CuMg5O6 (C2/m) | GW (G0W0@r2SCAN) | Z factor at the valence band edge 0.70 | Z_CBM 0.68
LaMoO4 (C2/c) | GW (G0W0@r2SCAN) | Z factor at the valence band edge 0.74 | Z_CBM 0.76
SCBO (I-42m) | GW (G0W0@r2SCAN) | Z factor at the valence band edge 0.73 | Z_CBM 0.69
CaNi4O8 (R-3m) | GW (G0W0@r2SCAN) | Z factor at the valence band edge 0.56 | Z_CBM 0.66